Calculated properties

r2SCAN+rVV10 predicts that CsIn₄Br₅ (I4) has a net magnetic moment μ of 0.0 μB per atom.

DFT (r2SCAN) predicts that Li₂SrGeS₄ (I4̄2m) has a net magnetic moment μ of 0.0 μB per atom.

DFT (r2SCAN) gives Pd₄InSb₁₂ (Im3̄) a net magnetic moment μ of 0.0 μB per atom.

DFT (PBEsol) predicts that ScTiAl₆ (P4/mmm) has a net magnetic moment μ of 0.0 μB per atom.

DFT (r2SCAN) predicts that YbIn₂Te₃ (I4/mmm) (remark: the magnetic order is undecided) has a net magnetic moment μ of 0.0 μB per atom.

DFT (r2SCAN) predicts that LiCaAlAs₂ (P3m1) has a net magnetic moment μ of 0.0 μB per atom.

r2SCAN+rVV10 gives MoTeO5 (Ima2) a net magnetic moment μ of 0.0 μB per atom.

r2SCAN+U gives Sr3Fe3W2O12 (C2) a net magnetic moment μ of 0.0 μB per atom.

r2SCAN+rVV10 predicts that BaUOsO7 (Cmcm) has a net magnetic moment μ of 0.0 μB per atom.

hybrid DFT (HSE06) gives K₂(ClF₄)(HF₂) (P4/mbm) a net magnetic moment μ of 0.0 μB per atom.

r2SCAN+rVV10 gives K2BrClF2 (Cmcm) a net magnetic moment μ of 0.0 μB per atom.

DFT (r2SCAN) predicts that Ca2ZnF6 (Ccce) has a net magnetic moment μ of 0.0 μB per atom.

DFT (r2SCAN) predicts that Y₃O₃BrCl₂ (Pmmn) has a net magnetic moment μ of 0.0 μB per atom.

DFT (r2SCAN) gives RbB₅C (P4mm) a net magnetic moment μ of 0.0 μB per atom.

DFT-LDA predicts that Cs₂PdAuCl₅ (P4/mmm) has a net magnetic moment μ of 0.0 μB per atom.

DFT (PBE) predicts that LaZnGeH (P4/nmm) has a net magnetic moment μ of 0.0 μB per atom.

DFT (r2SCAN) predicts that La3NpO8 (Pm-3m) has a net magnetic moment μ of 0.0 μB per atom.

DFT (r2SCAN) predicts that Cu₃VO₄ (I4̄2m) has a net magnetic moment μ of 0.0 μB per atom.

r2SCAN+rVV10 predicts that NaSi₅BO₁₂ (P2₁) has a net magnetic moment μ of 0.0 μB per atom.

r2SCAN+rVV10 predicts that IrSCl₃ (Cm) has a net magnetic moment μ of 0.0 μB per atom.

DFT (r2SCAN) predicts that Na₂TeO₃ (P2₁/c) has a net magnetic moment μ of 0.0 μB per atom.

r2SCAN+rVV10 predicts that Zr2SiPS2 (P-4m2) has a net magnetic moment μ of 0.0 μB per atom.

r2SCAN+rVV10 predicts that K3Hg2Bi3 (Cmcm) has a net magnetic moment μ of 0.0 μB per atom.

DFT (r2SCAN) predicts that elpasolite Cs₂NaLuBr₆ (Fm3̄m) has a net magnetic moment μ of 0.0 μB per atom.